Within DFT-HSE06, CdLuSbTe (space group No. 156) is found to have a net moment of 0.00 μB/formula unit.

NiPd2CoFe4 (space group No. 160) was studied in DFT-r2SCAN (remark: another spin order may be lower), where its magnetic moment equals 15.05 μB per formula unit.

Within DFT-r2SCAN, Zn3CuTi2 (space group No. 166) (remark: another spin order may be lower) is found to have a magnetic moment of 2.63 μB per formula unit.

Zr3Sr3Se2S4 (space group No. 189) was studied in HSEsol, where its total magnetic moment equals 0.00 μB per formula unit.

BaPbMg3F10 (space group C2/m) was studied in DFT-r2SCAN, where its total magnetic moment equals 0.00 μB per formula unit.

Mn2CoPt9 (space group P-3m1) was studied in DFT-HSE06 (remark: not the ground state), where its net moment equals 13.34 μB/formula unit.

Within DFT-r2SCAN, Co6Al5Ge (space group Cmmm) (remark: other calculations of this phase find no net moment) is found to have a total magnetic moment per formula unit of 2.36 μB.

Ga4CuCo5 (space group No. 123) was studied in DFT-HSE06 (remark: doubtful: the run may have ended in a false, metastable or unconverged electronic or spin state; other calculations of this phase find no net moment), where its total spin moment equals 5.93 μB/formula unit.

Within r²SCAN+D4, PtNb2Te6 (space group No. 12) is found to have a total spin moment of 0.00 μB/formula unit.

Ba10ThTe24 (space group P422) was studied in r²SCAN+rVV10, where its net magnetic moment equals 0.00 μB/formula unit.

Ni4Co15Fe (space group No. 123) was studied in vdW-DF2, where its magnetic moment equals 29.82 μB per formula unit.

TlBiMoO6 (space group Fmm2) was studied in r²SCAN+U, where its total spin moment equals 0.00 μB/formula unit.